Calculated properties

At the r²SCAN+rVV10 level, C24H30F8N2O6 (P-1) shows a N 2p orbital occupancy per atom of 4.1, a centre of gravity of the occupied N 2p states with respect to the top of the valence band of -5.49 eV, a F 2p orbital occupancy per atom of 5.3 and a centre of gravity of the occupied F 2p states with respect to the top of the valence band of -6.68 eV.

According to r²SCAN+rVV10, Sb3TeCl7 (Cm) has a Sb 5s orbital occupancy per atom of 1.9, a centre of gravity of the occupied Sb 5s states with respect to the top of the valence band of -7.71 eV, a Sb 5p orbital occupancy per atom of 2.2, a Te 5s orbital occupancy per atom of 1.9, a centre of gravity of the occupied Te 5s states with respect to the top of the valence band of -10.23 eV and a Te 5p orbital occupancy per atom of 4.1.

At the r²SCAN+U level, ZnV3O7 (Pnma) shows a Zn 3d orbital occupancy per atom of 9.9, a centre of gravity of the occupied Zn 3d states with respect to the top of the valence band of -5.92 eV, a V 3d orbital occupancy per atom of 3.0, a centre of gravity of the occupied V 3d states with respect to the top of the valence band of -3.52 eV, an O 2p orbital occupancy per atom of 4.9 and a centre of gravity of the occupied O 2p states with respect to the top of the valence band of -4.12 eV.

According to r²SCAN+U, BaMn(PO4)2 (C2/m) has a Ba 5p orbital occupancy per atom of 6.0, a centre of gravity of the occupied Ba 5p states with respect to the top of the valence band of -10.13 eV, a Mn 3d orbital occupancy per atom of 4.7, a centre of gravity of the occupied Mn 3d states with respect to the top of the valence band of -4.21 eV, a P 3p orbital occupancy per atom of 1.0 and a centre of gravity of the occupied P 3p states with respect to the top of the valence band of -4.97 eV.

According to DFT (r2SCAN), ScRu2Bi (Fm-3m) has a Sc 3d orbital occupancy per atom of 1.9, a DOS-weighted average of E − E_F over occupied Sc 3d states of -2.91 eV, a Ru 4d orbital occupancy per atom of 7.6, a DOS-weighted average of E − E_F over occupied Ru 4d states of -2.72 eV, a Bi 6s orbital occupancy per atom of 1.5 and a DOS-weighted average of E − E_F over occupied Bi 6s states of -12.82 eV.

According to DFT (r2SCAN), La3Mn2Si2N3 (I4/mmm) has a Si 3p orbital occupancy per atom of 2.6, a DOS-weighted average of E − E_F over occupied Si 3p states of -3.29 eV, a N 2p orbital occupancy per atom of 4.0 and a DOS-weighted average of E − E_F over occupied N 2p states of -2.99 eV.

At the DFT (r2SCAN) level, Sc5Ga2 (Ibam) shows a Sc 3d orbital occupancy per atom of 1.8, a DOS-weighted average of E − E_F over occupied Sc 3d states of -1.16 eV, a Ga 4s orbital occupancy per atom of 1.3, a DOS-weighted average of E − E_F over occupied Ga 4s states of -6.48 eV, a Ga 4p orbital occupancy per atom of 2.9 and a DOS-weighted average of E − E_F over occupied Ga 4p states of -1.88 eV.

According to r²SCAN+U, MnIn2GaO6 (P1) has a Ga 4s orbital occupancy per atom of 0.5, a centre of gravity of the occupied Ga 4s states with respect to the top of the valence band of -6.57 eV, a Ga 4p orbital occupancy per atom of 0.7, a centre of gravity of the occupied Ga 4p states with respect to the top of the valence band of -4.53 eV, an O 2p orbital occupancy per atom of 5.0 and a centre of gravity of the occupied O 2p states with respect to the top of the valence band of -3.20 eV.

According to DFT (r2SCAN), WMn4Ru (F-43m) has a W 5d orbital occupancy per atom of 5.1, a DOS-weighted average of E − E_F over occupied W 5d states of -2.76 eV, a Mn 3d orbital occupancy per atom of 5.8, a DOS-weighted average of E − E_F over occupied Mn 3d states of -2.76 eV, a Ru 4d orbital occupancy per atom of 7.3 and a DOS-weighted average of E − E_F over occupied Ru 4d states of -2.84 eV.

At the r²SCAN+rVV10 level, C22H23ClN2O3 (P1) shows a C 2p orbital occupancy per atom of 2.7, a centre of gravity of the occupied C 2p states with respect to the top of the valence band of -5.51 eV, a H 1s orbital occupancy per atom of 0.7, a centre of gravity of the occupied H 1s states with respect to the top of the valence band of -5.65 eV, an O 2p orbital occupancy per atom of 4.2 and a centre of gravity of the occupied O 2p states with respect to the top of the valence band of -4.84 eV.

At the DFT (r2SCAN) level, AgZn2Ga3 (Fddd) shows an Ag 4d orbital occupancy per atom of 9.7, a DOS-weighted average of E − E_F over occupied Ag 4d states of -5.64 eV, a Zn 3d orbital occupancy per atom of 10, a DOS-weighted average of E − E_F over occupied Zn 3d states of -7.95 eV, a Ga 4s orbital occupancy per atom of 1.3 and a DOS-weighted average of E − E_F over occupied Ga 4s states of -6.39 eV.

At the DFT (r2SCAN) level, Ce3Sn (Pm-3m) shows a Ce 5d orbital occupancy per atom of 2.3, a DOS-weighted average of E − E_F over occupied Ce 5d states of -1.50 eV, a Ce 4f orbital occupancy per atom of 1.2, a DOS-weighted average of E − E_F over occupied Ce 4f states of -0.42 eV, a Sn 5s orbital occupancy per atom of 1.3 and a DOS-weighted average of E − E_F over occupied Sn 5s states of -7.27 eV.

According to DFT (r2SCAN), SrAg6Ge2 (P4/mmm) has an Ag 4d orbital occupancy per atom of 9.8, a DOS-weighted average of E − E_F over occupied Ag 4d states of -4.88 eV, a Ge 4s orbital occupancy per atom of 1.6, a DOS-weighted average of E − E_F over occupied Ge 4s states of -8.72 eV, a Ge 4p orbital occupancy per atom of 3.4 and a DOS-weighted average of E − E_F over occupied Ge 4p states of -2.81 eV.

According to DFT (r2SCAN), Sr2Ag3ZnGa4 (P-4m2) has an Ag 4d orbital occupancy per atom of 9.7, a DOS-weighted average of E − E_F over occupied Ag 4d states of -5.31 eV, a Zn 3d orbital occupancy per atom of 10, a DOS-weighted average of E − E_F over occupied Zn 3d states of -7.38 eV, a Ga 4s orbital occupancy per atom of 1.5 and a DOS-weighted average of E − E_F over occupied Ga 4s states of -6.15 eV.

At the r²SCAN+rVV10 level, BaSrCa2Cl8 (P2/m) shows a Ba 5p orbital occupancy per atom of 6.0, a centre of gravity of the occupied Ba 5p states with respect to the top of the valence band of -10.22 eV, a Cl 3p orbital occupancy per atom of 5.8 and a centre of gravity of the occupied Cl 3p states with respect to the top of the valence band of -1.01 eV.

According to DFT (r2SCAN), SrRuRh2Ga4 (R-3m) has a Ru 4d orbital occupancy per atom of 7.5, a DOS-weighted average of E − E_F over occupied Ru 4d states of -2.24 eV, a Rh 4d orbital occupancy per atom of 8.4, a DOS-weighted average of E − E_F over occupied Rh 4d states of -2.41 eV, a Ga 4s orbital occupancy per atom of 1.1 and a DOS-weighted average of E − E_F over occupied Ga 4s states of -6.76 eV.